compound	method	remark	result
P21/c Bi2O3(10-1) on R-3m Ge4As2Te7(0001)	r²SCAN+rVV10 with HSE06 band edges	-	valence offset (film less substrate) -1.15 eV
MgBr$_2$ (0001) (P-3m1)/AgCuS (001) (Cmcm) heterojunction	r²SCAN+rVV10 with HSE06 band edges	-	valence offset (film less substrate) -3.16 eV; conduction offset (film less substrate) 1.17 eV
AlInAs$_2$ (100) (P-4m2) [zincblende (110)]/InS (010) (Pnnm) heterojunction	r²SCAN+rVV10 with HSE06 band edges	-	valence offset (film less substrate) 0.47 eV; conduction offset (film less substrate) -0.02 eV
SnSe$_2$ (0001) (P-3m1)/Ca$_4$P$_2$O (001) (I4/mmm) heterojunction	r²SCAN+rVV10 with HSE06 band edges	-	valence offset (film less substrate) -0.70 eV; conduction offset (film less substrate) -1.47 eV
R-3m AgScO2(0001) on P-3m1 MgI2(0001)	r²SCAN+rVV10 with HSE06 band edges	-	valence offset (film less substrate) 2.77 eV; conduction offset (film less substrate) 2.15 eV
R-3 MnTiO3(10-14) on R-3c NdAlO3(11-20)	r²SCAN+rVV10 with HSE06 band edges	4f levels left out	valence offset (film less substrate) 1.69 eV; conduction offset (film less substrate) -0.63 eV
HfSe$_2$ (0001) (P-3m1)/Ba$_5$Ta$_4$O$_{15}$ (0001) (P-3m1) heterojunction	r²SCAN+rVV10 with HSE06 band edges	-	valence offset (film less substrate) 0.222 eV; conduction offset (film less substrate) -3.13 eV
GeSe (100) (Pnma)/HgCdTe$_2$ (100) (P-4m2) [zincblende (110)] heterojunction	r²SCAN+rVV10 with HSE06 band edges	-	valence offset (film less substrate) 0.28 eV; conduction offset (film less substrate) 1.18 eV
I-42d SiO2(001) on Ia-3 Sc2O3(100), fit 2	r²SCAN+rVV10 with HSE06 band edges	-	valence offset (film less substrate) -1.29 eV; conduction offset (film less substrate) 0.853 eV
BaMg$_2$As$_2$ (0001) (P-3m1)/ZnO (11-20) (P6$_3$mc) heterojunction	r²SCAN+rVV10 with HSE06 band edges	-	valence offset (film less substrate) 1.73 eV; conduction offset (film less substrate) 0.78 eV
BAs (110) (F-43m)/ZrO$_2$ (001) (P4$_2$/nmc) heterojunction	r²SCAN+rVV10 with HSE06 band edges	-	valence offset (film less substrate) 4.63 eV; conduction offset (film less substrate) 0.690 eV
Nd$_2$O$_2$Se (01-11) (P-3m1)/BaTiO$_3$ (100) (Amm2) heterojunction	r²SCAN+rVV10 with HSE06 band edges	4f levels left out	valence offset (film less substrate) 1.83 eV; conduction offset (film less substrate) 1.30 eV
InBr (110) (Cmcm)/ScAuSn (110) (F-43m) heterojunction	r²SCAN+rVV10 with HSE06 band edges	-	valence offset (film less substrate) -0.89 eV; conduction offset (film less substrate) 0.26 eV
LiZnP (110) (F-43m)/SnO$_2$ (110) (P4$_2$/mnm) heterojunction, coincidence cell 2	r²SCAN+rVV10 with HSE06 band edges	-	valence offset (film less substrate) 2.98 eV; conduction offset (film less substrate) 1.98 eV
Ba$_2$TiO$_4$ (10-1) (P2$_1$/c)/NdN (100) (Fm-3m) heterojunction	r²SCAN+rVV10 with HSE06 band edges	4f levels left out	valence offset (film less substrate) -2.85 eV; conduction offset (film less substrate) 2.42 eV
P-3m1 BaMg2As2(0001) on Fm-3m CaF2(110), fit 3	r²SCAN+rVV10 with HSE06 band edges	-	valence offset (film less substrate) 6.30 eV; conduction offset (film less substrate) -1.62 eV